DFT results

Task: estimate the r²SCAN result for As2 O6 Rb1 Tl1 (C2/c).
Answer: conventional cell volume 713.2 Å³ and number of formula units Z 4